compound & space group & functional & average linear CTE at 1000 K [×10⁻⁶ K⁻¹] & average linear CTE at 1300 K [×10⁻⁶ K⁻¹] \\
\hline
BaTi$_6$O$_{13}$ (barium titanium oxide) & P$\bar{1}$ & r2SCAN meta-GGA & 10.8 & 10.9 \\